First-principles data

According to r2SCANh, monoclinic Mg₈Hg₄Zn₄SeS₁₅ in #8 has a net magnetic moment μ of 0.00 Bohr magnetons per atom. According to DFT-r2SCAN, Zr4MoRu3 in P4/mmm has a net magnetic moment μ of 0.00 Bohr magnetons per atom.